Simulation summary

Calculations on monoclinic SrO₂ [C2/c] with r2SCAN's bands fitted to HSE06's (with spin-orbit coupling) yield a band gap (+) or band overlap (−) of the band structure used, in HSE06 with SOC of 5.08 eV.